DFT results

| Compound | Space group | Theory | Result |
|---|---|---|---|
| tetragonal ZnBeGe2N4 | I-4, No. 82 | r2SCAN+D3(BJ)+SOC | conventional cell volume 162.1 Å³; number of formula units Z 2; volume per atom 10.13 Å³ |
| rhombohedral ZnCsSb | R3m, No. 160 | DFT (PBEsol) | conventional cell volume (hexagonal axes) 330.3 Å³; number of atoms in the cell 9 |
| rhombohedral AlSiP | R3m, No. 160 | DFT (r2SCAN) | conventional cell volume (hexagonal axes, 18 atoms) 368.5 Å³; volume per atom 20.47 Å³ |
| hexagonal GeSiO4 | P-6m2, No. 187 | DFT (PBEsol) | conventional cell volume 227.0 Å³; number of formula units Z 2; volume per atom 18.92 Å³ |
| orthorhombic EuB2O4 | Fdd2, No. 43 | DFT (r2SCAN) | conventional cell volume 700.6 Å³; number of atoms in the cell 56 |
| hexagonal Pt2Si | P63/mmc, No. 194 | DFT (r2SCAN) | conventional cell volume (6 atoms) 89.82 Å³ |
| hexagonal Lu2CI | P63/mmc, No. 194 | DFT (r2SCAN) | conventional cell volume 166.4 Å³; number of atoms in the cell 8 |
| cubic PdMg2Si | F-43m, No. 216 | DFT (r2SCAN) | conventional cell volume 253.6 Å³; number of atoms in the cell 16 |
| rhombohedral Cd2Mg2CsP3 | R-3m, No. 166 | DFT-LDA | conventional cell volume (hexagonal axes) 575.5 Å³; number of formula units Z 3; volume per atom 23.98 Å³ |
| orthorhombic KBCl4 | Cmcm, No. 63 | r2SCAN+rVV10 | conventional cell volume 649.0 Å³; number of atoms in the cell 24 |
| hexagonal In2SeS | P-6m2, No. 187 | rev-vdW-DF2 | conventional cell volume 227.4 Å³; number of formula units Z 2 |
| tetragonal Ti2SiAsTe2 | P-4m2, No. 115 | DFT (r2SCAN) | conventional cell volume (6 atoms) 130.5 Å³ |
| orthorhombic CrNbB2 | Amm2, No. 38 | MACE-MPA-0 (machine-learned potential) | conventional cell volume 80.57 Å³; number of formula units Z 2; volume per atom 10.07 Å³ |
| monoclinic Ag2SiS3 | P21/c, No. 14 | DFT (PBEsol) | conventional cell volume 492.0 Å³; number of atoms in the cell 24; volume per atom 20.50 Å³ |
| rhombohedral CoPtO2 | R-3m, No. 166 | PET-OMat-S (machine-learned potential) | conventional cell volume (hexagonal axes) 126.0 Å³; number of formula units Z 3 |
| rock-salt RbI | Fm-3m, No. 225 | DFT (PBEsol) | conventional cell volume (8 atoms) 388.9 Å³; volume per atom 48.61 Å³ |
| B20 RuGe | P213 | DFT (r2SCAN) | conventional cell volume 114.4 Å³; number of formula units Z 4 |
| orthorhombic Ti3ZrHf2Ge2Si | Amm2, No. 38 | MACE-MPA-0 (machine-learned potential) | conventional cell volume 316.5 Å³; number of formula units Z 2; volume per atom 17.58 Å³ |
| hexagonal Ti2MgC | P63/mmc, No. 194 | DFT (PBEsol) | conventional cell volume (8 atoms) 121.2 Å³; volume per atom 15.15 Å³ |
| Rb4Li4SeSTe2 | I4mm | DFT-LDA | conventional cell volume 638.0 Å³; number of formula units Z 2 |
| orthorhombic WV | Cmmm, No. 65 | DFT (PBEsol) | conventional cell volume 57.37 Å³; number of atoms in the cell 4 |
| orthorhombic Al9NiTaTi | Fmm2, No. 42 | DFT (PBEsol) | conventional cell volume (48 atoms) 728.4 Å³ |
| trigonal Al2CuSiBS7 | P31, No. 144 | DFT (r2SCAN) | conventional cell volume 765.4 Å³; number of formula units Z 3 |
| TiTaNb | I4mm | DFT-LDA | conventional cell volume 100.9 Å³; number of atoms in the cell 6; volume per atom 16.82 Å³ |
| orthorhombic AlKSeTe | I212121, No. 24 | PET-OMat-S (machine-learned potential) | conventional cell volume (Z = 4) 543.1 Å³ |
| trigonal Al3IrCo2 | P-3m1, No. 164 | DFT (PBE) | conventional cell volume (Z = 1) 74.02 Å³ |
| triclinic BiRbH | P-1, No. 2 | DFT (PBEsol) | conventional cell volume 190.6 Å³; number of atoms in the cell 6; volume per atom 31.77 Å³ |
| tetragonal SrC2 | I4/mmm | DFT (r2SCAN) | conventional cell volume (6 atoms) 114.5 Å³ |
| tetragonal Ti5Si2As | I4/mcm, No. 140 | DFT (r2SCAN) | conventional cell volume 492.2 Å³; number of formula units Z 4 |
| trigonal TaHf2C3 | P-3m1, No. 164 | PET-OMAD-S (machine-learned potential) | conventional cell volume 70.41 Å³; number of formula units Z 1 |
| hexagonal Ti2HfScN4 | P63mc, No. 186 | DFT (r2SCAN) | conventional cell volume (Z = 2) 166.9 Å³ |
| orthorhombic GaKCsCl5 | Imm2, No. 44 | r2SCAN+D3(BJ)-ATM | conventional cell volume 503.2 Å³; number of atoms in the cell 16; volume per atom 31.45 Å³ |